First-principles data

r²SCAN predicts that MnAu₅Zn₆ (No. 71) has an E above hull of 27 meV/atom, a cohesive energy of 2.64 eV atom⁻¹, a N(EF) of 0.28 per eV per atom, a γ_band of 7.9 mJ/(mol K²), a density ρ of 12.78 g cm⁻³ and a formation energy E_f calculated with spin–orbit coupling (SOC) of -0.217 eV atom⁻¹. r²SCAN gives Nb₂Mn₅AlB₂ (No. 127) an E above hull of 101 meV/atom, a cohesive energy of 4.81 eV atom⁻¹, a N(EF) of 0.35 per eV per atom, a γ_band of 8.2 mJ/(mol K²) and a density ρ of 7.16 g cm⁻³. PBEsol+DMFT gives CrCu₃Te₄ (No. 215) an electronic heat capacity coefficient of 68.632 mJ/(mol K²). r²SCAN, harmonic, at constant volume gives TbIr₃B₂ (No. 191) a constant-volume heat capacity at 298 K (r2SCAN, harmonic approximation) of 129.6 J/(mol K).